We ran DFT-r2SCAN on RbSiHF6 [P1] and found that its enthalpy of formation is -2.99 eV/atom.